Calculated properties

Calculations on KYMgCl$_{6}$ (potassium yttrium magnesium chloride) (No. 149) with r²SCAN yield a unit-cell volume of 265.5 Å³ and a number of formula units Z of 1.
Calculations on intermetallic Zr$_{6}$Pd$_{7}$Al$_{16}$ (No. 225) with r²SCAN yield a unit cell volume (116 atoms) of 1892 Å³.
With r2SCAN+rVV10, we obtain for Ba$_{8}$As$_{3}$PBr$_{4}$ (No. 166) a conventional cell volume (hexagonal axes, 48 atoms) of 1812 Å³.
With PET-OMAD-S (machine-learned potential), we obtain for Sn4SbP2 (R-3m) a volume of the conventional unit cell (hexagonal axes, 21 atoms) of 512.1 Å³ and a volume per atom of 24.39 Å³.
Calculations on Sc$_{2}$BN$_{3}$ (No. 186) with GGA-PBEsol yield a cell volume V of 139.7 Å³ and a number of formula units Z of 2.
Calculations on C40 TaSi$_{2}$ with RPBE yield a cell volume V of 133.8 Å³ and a number of atoms in the cell of 9.
Calculations on intermetallic TaRhPtCu (No. 216) with AM05 yield a unit cell volume (Z = 4) of 230.4 Å³.
Calculations on BeAu$_{2}$SiS$_{4}$ (No. 82) with r2SCAN+SOC yield a cell volume of 299.1 Å³, a number of formula units Z of 2 and a volume per atom of 18.69 Å³.
Calculations on intermetallic TiPt$_{2}$ (No. 139) with r2SCAN+D4 yield a unit cell volume of 91.32 Å³ and a number of atoms in the cell of 6.
With r²SCAN, we obtain for Cu$_{3}$ScO$_{3}$ (copper scandium oxide) (No. 52) a unit cell volume (56 atoms) of 670.9 Å³ and a volume per atom of 11.98 Å³.
With GGA-PBEsol, we obtain for Fe2P-type Pt2Ge (P-62m) a unit cell volume (Z = 3) of 136.9 Å³.
With HSE, we obtain for YLaSi2 (Pmc21) a cell volume V of 189.2 Å³, a number of atoms in the cell of 8 and a volume per atom of 23.65 Å³.
With B3LYP, we obtain for Hf$_{2}$InC MAX phase a cell volume V (Z = 2) of 145.0 Å³.
Calculations on FeTiO(PO4) (C2/m) with r2SCAN+U yield a unit-cell volume of 372.8 Å³, a number of formula units Z of 4 and a volume per atom of 11.65 Å³.
With AM05, we obtain for Rb$_{2}$PdH$_{4}$ (rubidium palladium hydride) (No. 139) a volume of the unit cell of 302.2 Å³ and a number of formula units Z of 2.
Calculations on intermetallic LiHfPtIn (No. 216) with r²SCAN yield a cell volume (Z = 4) of 270.9 Å³.
With GGA-PBE, we obtain for Cu$_{2}$OSe (No. 156) a unit cell volume (Z = 3) of 189.1 Å³.
Calculations on CdSiN$_{2}$ (No. 122) with PET-OMAD-S+D3(BJ) (machine-learned potential) yield a volume of the conventional unit cell of 184.4 Å³ and a number of atoms in the cell of 16.
Calculations on Pd2O(SO4) (P2/m) with r2SCAN+rVV10 yield a volume of the unit cell of 793.0 Å³ and a number of atoms in the cell of 64.
With r2SCANh, we obtain for MgCu2HfTe4 (I-42m) a unit-cell volume of 476.3 Å³ and a number of atoms in the cell of 16.
Calculations on Mn6Ni4Zn3 (I-43m) with GGA-PBE yield a unit cell volume (52 atoms) of 690.0 Å³.
Calculations on RbAu(IO3)4 (C2) with r²SCAN yield a unit-cell volume of 601.9 Å³, a number of atoms in the cell of 36 and a volume per atom of 16.72 Å³.
With GGA-PBE, we obtain for rocksalt LiCl a unit-cell volume of 136.5 Å³, a number of formula units Z of 4 and a volume per atom of 17.07 Å³.
Calculations on Ca3Ag2In (P4/mmm) with HISS yield a cell volume V of 164.7 Å³ and a number of atoms in the cell of 6.